Simulation summary

Within r2SCAN meta-GGA, La2B8O15 in P2/c is found to have an elastic constant (C11) of 323 GPa, an elastic constant (C12) of 107 GPa, an elastic constant (C13) of 145 GPa, an elastic constant (C22) of 400 GPa, an elastic constant (C23) of 72.5 GPa and an elastic constant (C33) of 333 GPa.
Ca(SH)Br in No. 186 was studied in r2SCAN+rVV10, where its field gradient Vzz (Ca) equals 1.31 ×10²¹ V/m², its field gradient's asymmetry (Ca) equals 0.00, its quadrupole coupling size (Ca) equals 1.29 MHz, its highest NQR line (Ca) equals 0.276 MHz, its field gradient Vzz (H) equals 2.25 ×10²¹ V/m² and its field gradient's asymmetry (H) equals 0.00.
Within r2SCAN meta-GGA, Mg2Ti5C3 in No. 166 is found to have a plasma frequency of 3.31 eV, a rms Fermi velocity of 3.76 ×10⁵ m/s, a resistivity times mean free path of 18.0 ×10⁻¹⁶ Ω m², a lowest plasma frequency of 1.45 eV, a highest plasma frequency of 3.93 eV and a resistivity times mean free path along best axis of 13.1 ×10⁻¹⁶ Ω m².
MoC in No. 216 was studied in RPA@r2SCAN, where its energy of formation equals 0.53 eV/atom. Experimentally, MoC (phase not stated) has a formation enthalpy of -8.368 kJ/mol (298 K).
Within r2SCAN with HSE06 band edges, a Ge_N center in MgGeN2 in No. 122 (in equilibrium with the host's decomposition products) is found to have a formation energy with Fermi level at valence band top (charge +2) of 2.35 eV, a formation energy with Fermi level at valence band top (charge +1) of 3.18 eV, a formation energy with Fermi level at valence band top (charge 0) of 4.79 eV and a formation energy with Fermi level at valence band top (charge -1) of 7.58 eV.
L12 HfIr3(100)/tetragonal BaTe3(001) was studied in r2SCAN+rVV10 with HSE06 band edges (remark: this method failed a lab check: a barrier's change between two metals on one substrate), where its electron barrier equals 0.35 eV and its hole barrier equals 1.03 eV.
Rb2CdAsH in P21/m was studied in r2SCAN+rVV10, where its nearest neighbours (Cd–H) equals 1.88 Å, its nearest neighbours (Cd–As) equals 2.61 Å and its nearest neighbours (Rb–H) equals 2.89 Å.
L12 AgAu3 in No. 221 was studied in r2SCAN meta-GGA, where its plasma frequency equals 8.53 eV, its rms Fermi velocity equals 13.6 ×10⁵ m/s and its resistivity times mean free path equals 9.56 ×10⁻¹⁶ Ω m².
Within r2SCAN+rVV10, tetragonal CaO2(001) with a tetragonal TiAl3(112) overlayer (remark: this method failed a lab check: work of separation) is found to have a work of separation of 7.96 J/m².
Within r2SCAN meta-GGA, Hf3Au2Zn4 in No. 12 is found to have a nearest neighbours (Zn–Zn) of 2.49 Å, a nearest neighbours (Au–Zn) of 2.59 Å and a nearest neighbours (Hf–Zn) of 2.88 Å.
Within HSE06 hybrid DFT, Sn_Ge–F_i in Ge (remark: shallow levels aren't counted) is found to have a highest stable charge of 1 e and a lowest stable charge of -1 e.
Within r2SCAN meta-GGA, Mg2RhGa6 in No. 164 is found to have a calculated band gap of 0.00 eV.
Within HSEsol, BaMgIn3 in No. 119 is found to have a density of states within about 0.2 eV of the Fermi level of 0.268 states/eV per atom.
HfTaCoNi in No. 38 was studied in r2SCAN+rVV10, where its density of states within about 0.2 eV of the Fermi level equals 0.428 states/eV per atom and its mean Fermi velocity equals 3.513 10⁵ m/s.
Electrons as charge carriers in Mg4TeSe2S in No. 115 was studied in HSE06+SOC, where its highest power factor over relaxation time (with a coefficient of at least 100 microvolt per K, 900 K) equals 11 ×10¹⁰ W/(m K² s).
Li2(OH)I in No. 62 was studied in r2SCAN shifted to the HSE06 gap+SOC, where its onset of direct absorption at 1 per μm equals 5.24 eV, its calculated onset above band gap equals 0.04 eV, its onset of direct absorption at 10 per μm equals 6.04 eV, its direct absorption at 589 nm equals 0.00 per μm and its efficiency of an ideal solar cell 0.5 μm thick by direct absorption equals 0.0 %.
Within r2SCAN meta-GGA, TiPdB in No. 164 is found to have a phonon-limited resistivity at 300 K of 7.9 μΩ cm.
Mo3CrGa2C2 in P3m1 was studied in r2SCAN meta-GGA, where its log moment slope with log volume equals 1.50 and its hydrostatic bulk modulus equals 187 GPa.
Ag3Sn2Ge3P6 in No. 217 (temperature: 300 K) was studied in r2SCAN meta-GGA, where its median speed (heat carriers) equals 1.9 km/s.
tavorite-type Fe(SO4)(OH) in No. 15 was studied in r2SCAN+U, where its field gradient Vzz (Fe) equals -7.62 ×10²¹ V/m², its field gradient's asymmetry (Fe) equals 0.18, its field gradient Vzz (H) equals 4.05 ×10²¹ V/m², its field gradient's asymmetry (H) equals 0.10, its quadrupole coupling size (H) equals 0.280 MHz and its highest NQR line (H) equals 0.217 MHz.
Within DFT (PBEsol), Pd5Ga in P-62m is found to have a bulk modulus of 194 GPa.
A Fe_Zn center in Zn4TeSe3 in No. 215 (growth conditions most conducive to defect formation) was studied in r2SCAN+rVV10 with HSE06 band edges, where its formation energy with Fermi level in mid gap equals 0.37 eV.
Within r2SCAN+rVV10, K3Ag3Ta2S8 in No. 15 is found to have an electron density of states mass of 6.1 m_e, an effective density of conduction states at 300 K of 3.8e+20 per cm³, a distance to the next conduction band of 0.00 eV, a hole mass of 2.1 m_e, a hole density of states mass of 3.9 m_e and an effective density of valence states at 300 K of 1.9e+20 per cm³.
Within r2SCAN+rVV10, Eu2CdAs2 in No. 36 is found to have an interband ε2 (0.5 eV) of 8.0, an interband ε2 (0.75 eV) of 8.5, an interband ε2 (1 eV) of 8.1, an interband ε2 (1.25 eV) of 6.0, an interband ε2 (1.5 eV) of 5.4 and an interband ε2 (2 eV) of 5.1.
gamma-NaAsSe2 was studied in r2SCAN+rVV10, where its electron mass (along c) equals 0.26 m_e, its electron mass (along b) equals 0.64 m_e and its electron mass (along a) equals 41 m_e.
Sm3FeAlS7 in P63 (at 300 K) was studied in r2SCAN meta-GGA, where its lattice thermal conductivity within one 100 nm grain (a) equals 0.50 W/(m K), its lattice thermal conductivity within one 100 nm grain (b) equals 0.50 W/(m K) and its lattice thermal conductivity within one 100 nm grain (c) equals 0.79 W/(m K).
Bi2MgO4 in C2/m was studied in r2SCAN meta-GGA, where its percent change of axes for 1 percent of volume (a) equals 0.37, its percent change of axes for 1 percent of volume (b) equals 0.17 and its percent change of axes for 1 percent of volume (c) equals 0.37.
Electrons as charge carriers in Li3NbO4 in No. 217 was studied in HSE06+SOC, where its Seebeck coefficient at 300 K (doping 1e+18 per cm³) equals -622 μV/K, its Seebeck coefficient at 300 K (doping 1e+19 per cm³) equals -425 μV/K, its Seebeck coefficient at 300 K (doping 1e+20 per cm³) equals -232 μV/K and its Seebeck coefficient at 300 K (doping 1e+21 per cm³) equals -80 μV/K.
Pd3B2 in No. 31 was studied in r2SCAN meta-GGA, where its density equals 9.36 g/cm³, its energy above competing phases equals 47 meV/atom, its cohesive energy equals 5.14 eV/atom and its states at Fermi level equals 0.26 per eV per atom.
Within vdW-DF2, O in I4/mmm (at 6 GPa) is found to have a volume of 10.0 Å³/atom.
Within r2SCAN meta-GGA, Ca2V2O7(O2) in No. 15 is found to have a mean Bader basin volume (Ca) of 12.1 Å³, a mean Bader basin volume (V) of 7.6 Å³ and a mean Bader basin volume (O) of 16.9 Å³.
Electrons as charge carriers in Tl2PdSe2 in No. 55 was studied in HSE06+SOC, where its Seebeck coefficient at 300 K (doping 1e+18 per cm³) equals -191 μV/K, its Seebeck coefficient at 300 K (doping 1e+19 per cm³) equals -270 μV/K, its Seebeck coefficient at 300 K (doping 1e+20 per cm³) equals -145 μV/K and its Seebeck coefficient at 300 K (doping 1e+21 per cm³) equals -62 μV/K.